Computed values

orthorhombic NbTiSi2 (No. 25); PET-OMat-S (machine-learned potential); volume of the unit cell (Z = 1) 61.86 Å³
NaLuMn2O6 (Pmn21); PBE+U; unit cell volume 207.6 Å³; number of atoms in the cell 20; volume per atom 10.38 Å³
monoclinic GaLiI3 (No. 12); r2SCAN+rVV10; unit-cell volume (Z = 4) 703.8 Å³
SrCo2Al5 (Immm); r²SCAN; volume of the unit cell (16 atoms) 279.8 Å³
antiperovskite InLa3N; LAK; unit cell volume (Z = 1) 142.5 Å³
monoclinic C6H3O2NCl2 (No. 11); r2SCAN+D4; unit-cell volume 352.0 Å³; number of atoms in the cell 28
monoclinic cesium niobate (No. 12); r²SCAN; conventional cell volume (40 atoms) 712.0 Å³; volume per atom 17.80 Å³
L10 NiFe (P4/mmm); PBE; volume of the unit cell 22.98 Å³; number of atoms in the cell 2; volume per atom 11.49 Å³
cubic ordered BaZr0.5Ti0.5O3 (No. 225); r²SCAN; unit-cell volume (40 atoms) 549.6 Å³
D022 niobium trialuminide; r²SCAN; unit cell volume (Z = 2) 126.1 Å³; volume per atom 15.76 Å³
rhombohedral AlGaO3 (No. 146); PBEsol; unit cell volume (hexagonal axes) 288.3 Å³; number of formula units Z 6
rhombohedral AlZr2N (No. 166); r²SCAN; unit cell volume (hexagonal axes) 197.0 Å³; number of atoms in the cell 12
orthorhombic Sr2BaSb4 (No. 65); r²SCAN; cell volume V (Z = 2) 511.3 Å³
rhombohedral Pt3MgO8 (No. 166); rVV10; volume of the conventional unit cell (hexagonal axes, 36 atoms) 438.2 Å³
tetragonal AlCd2LiSe4 (No. 121); r²SCAN; volume of the unit cell (Z = 2) 415.4 Å³
rhombohedral AlSbO3 (No. 148); rev-vdW-DF2; unit cell volume (hexagonal axes) 429.0 Å³; number of atoms in the cell 30
rhombohedral Ni4B (No. 166); PBEsol; unit cell volume (hexagonal axes, Z = 6) 297.8 Å³
monoclinic ScB12H12 (No. 15); r²SCAN; volume of the unit cell (Z = 4) 944.0 Å³
tetragonal ordered TiMo0.5W0.5Co3Pt3 (No. 121); EAM (force field); cell volume V 446.8 Å³; number of atoms in the cell 32
hexagonal VZr2Ta2N5 (No. 187); PBEsol; conventional cell volume 107.3 Å³; number of atoms in the cell 10; volume per atom 10.73 Å³
orthorhombic InPd4Au (No. 65); r2SCAN+rVV10; conventional cell volume 189.9 Å³; number of formula units Z 2
trigonal Ta7Ba8O24 (No. 164); r²SCAN; unit cell volume (39 atoms) 550.3 Å³; volume per atom 14.11 Å³
tetragonal InCuMg5 (No. 123); GAM; volume of the conventional unit cell 150.6 Å³; number of atoms in the cell 7; volume per atom 21.52 Å³
monoclinic AlScYN3 (No. 10); MACE-MPA-0 (machine-learned potential); unit-cell volume 139.3 Å³; number of formula units Z 2
tetragonal NiNb2Si2 (No. 127); r²SCAN; unit-cell volume 143.2 Å³; number of atoms in the cell 10
rhombohedral In2PSb (No. 166); PBEsol; unit cell volume (hexagonal axes) 285.5 Å³; number of formula units Z 3; volume per atom 23.79 Å³
tetragonal GaCuMg4 (No. 97); PBEsol; unit-cell volume (12 atoms) 225.1 Å³; volume per atom 18.76 Å³
magnesium metasilicate post-perovskite; PET-OMat-S (machine-learned potential); cell volume 168.3 Å³; number of atoms in the cell 20; volume per atom 8.414 Å³
tetragonal AgTiHf2 (No. 123); r²SCAN; unit cell volume (Z = 1) 78.12 Å³
CaGa3 (Pm-3m); MS1; unit cell volume 80.57 Å³; number of formula units Z 1
trigonal CuGaS2 (No. 156); PET-OMAD-S (machine-learned potential); unit cell volume 66.61 Å³; number of formula units Z 1; volume per atom 16.65 Å³
GeSbTe3 (R3m); r2SCAN+rVV10; volume of the unit cell (hexagonal axes, Z = 3) 451.1 Å³; volume per atom 30.07 Å³